Calculated properties

crystal & space group & functional & result \\
\hline
Ag1 Au1 Ba2 In1 & #44 & r2SCAN & unit cell volume 311.4 Å³; number of atoms in the cell 10 \\
LuHf2NbO8 & I-4m2 & PBEsol & cell volume V 317.6 Å³; number of formula units Z 2 \\
Co3Rh4ZnAl4 & P4/mmm & r2SCAN & volume of the conventional unit cell (Z = 1) 152.0 Å³; volume per atom 12.67 Å³ \\
Co1 La6 Pb2 & #225 & r2SCAN & volume of the conventional unit cell 1137 Å³; number of atoms in the cell 36 \\